Within TASK, Sc2Ru in P4/mmm is found to have a calculated bandgap energy of 0.00 eV.

monoclinic SnOHBr in C2/m was studied in HSE, where its calculated bandgap energy equals 2.81 eV.

tetragonal ordered Mg0.5Hg0.25Cd0.25Se in I-42m was studied in HSE, where its calculated bandgap energy equals 1.98 eV.

orthorhombic CaLi3P2 in Immm was studied in HSE, where its calculated bandgap energy equals 1.53 eV.